Simulation summary

r²SCAN run on LiSbSe₂ [Fd3̄m, no. 227] finished: unit cell volume = 1487 Å³, number of formula units Z = 16
r2SCAN+U run on PdCoRb₂F₆ [Fm3̄m, no. 225] finished: unit cell volume = 597.6 Å³, number of formula units Z = 4
GGA-PBEsol run on Ag₄Sb₄Se₇S [R3m, no. 160] finished: unit cell volume (hexagonal axes) = 1079 Å³, number of formula units Z = 3, volume per atom = 22.49 Å³
r²SCAN run on MgPt₂CaSr [Imm2, no. 44] finished: unit cell volume = 233.5 Å³, number of formula units Z = 2
r²SCAN run on HgCaGe [P6₃mc, no. 186] finished: unit cell volume (6 atoms) = 140.0 Å³
GGA-PBEsol run on PtSbSe [P213] finished: unit cell volume (12 atoms) = 253.8 Å³, volume per atom = 21.15 Å³
r²SCAN run on AlRu₃Nb₂ [P4/mmm, no. 123] finished: unit cell volume = 89.78 Å³, number of formula units Z = 1
LDA run on Al₅As₄Sb [Imm2, no. 44] finished: unit cell volume = 472.6 Å³, number of formula units Z = 2, volume per atom = 23.63 Å³
r2SCAN+rVV10 run on K28H26O [Cm] finished: unit cell volume (110 atoms) = 2489 Å³
MACE-MPA-0 (machine-learned potential) run on Ni₂CoMn₂ [I4mm, no. 107] finished: unit cell volume (Z = 2) = 109.5 Å³
GGA-PBEsol run on LaF₃ (lanthanum(III) fluoride) [P6₃/m, no. 176] finished: unit cell volume (Z = 2) = 129.2 Å³, volume per atom = 16.15 Å³
vdW-DF3-opt2 run on hexagonal magnesium diboride finished: unit cell volume = 28.66 Å³, number of formula units Z = 1, volume per atom = 9.553 Å³
r2SCAN+rVV10 run on Au₃K₂RbP₂ [R3̄m, no. 166] finished: unit cell volume (hexagonal axes) = 633.6 Å³, number of atoms in the cell = 24
r²SCAN run on Ga₂Ca₃As₄ [C2/c, no. 15] finished: unit cell volume = 873.7 Å³, number of atoms in the cell = 36, volume per atom = 24.27 Å³
HSE run on LiNbO3-type InFeO₃ finished: unit cell volume (hexagonal axes, Z = 6) = 337.8 Å³
r2SCAN+U run on fingerite (V₆Cu₁₁O₂₆) finished: unit cell volume (Z = 1) = 489.8 Å³, volume per atom = 11.39 Å³
r2SCAN+rVV10 run on Zn₂NH₂F₃ [Pc, no. 7] finished: unit cell volume = 168.0 Å³, number of atoms in the cell = 16
r²SCAN run on LaCsSe₂ [R3̄m, no. 166] finished: unit cell volume (hexagonal axes, 12 atoms) = 438.0 Å³, volume per atom = 36.50 Å³
r2SCAN+SOC run on ZnRhCuSi [F-43m] finished: unit cell volume = 203.9 Å³, number of formula units Z = 4
r²SCAN run on AlV₂Ti₂C₃ [P3m1, no. 156] finished: unit cell volume (Z = 1) = 88.64 Å³
GGA-PBE run on GaSbP₂ [P4̄m2, no. 115] finished: unit cell volume = 101.9 Å³, number of atoms in the cell = 4
HSE run on La2Pd4Al3Si [P-4m2] finished: unit cell volume (10 atoms) = 193.3 Å³
SevenNet-l3i5+D3(BJ) (machine-learned potential) run on K₃TeO₃F₃ [R3, no. 146] finished: unit cell volume (hexagonal axes) = 519.9 Å³, number of atoms in the cell = 30
r²SCAN run on Hf₄C₂Te [R3̄m, no. 166] finished: unit cell volume (hexagonal axes, 21 atoms) = 360.8 Å³
HSE run on CaPb2TeO6 [R3] finished: unit cell volume (hexagonal axes, 30 atoms) = 548.7 Å³, volume per atom = 18.29 Å³
HSEsol run on defect chalcopyrite cadmium gallium telluride finished: unit cell volume = 440.3 Å³, number of formula units Z = 2, volume per atom = 31.45 Å³
PET-MAD-S 1.6 (machine-learned potential) run on SnSi4C5 [Cm] finished: unit cell volume = 227.5 Å³, number of formula units Z = 2
PET-MAD-S 1.6 (machine-learned potential) run on ordered Hf₀.₅Zr₀.₅H₂ [R3̄m, no. 166] finished: unit cell volume (hexagonal axes) = 161.9 Å³, number of atoms in the cell = 18
LDA run on zircon-type lutetium(III) phosphate finished: unit cell volume = 267.3 Å³, number of atoms in the cell = 24, volume per atom = 11.14 Å³
r²SCAN run on KTlWO4 [P-1] finished: unit cell volume (14 atoms) = 267.8 Å³
HSE run on CoNaCs₂C₆N₆ [Fm3̄m, no. 225] finished: unit cell volume = 1316 Å³, number of formula units Z = 4, volume per atom = 20.56 Å³
r²SCAN run on Co₃TiB₂ [P6/mmm, no. 191] finished: unit cell volume (Z = 1) = 57.60 Å³, volume per atom = 9.600 Å³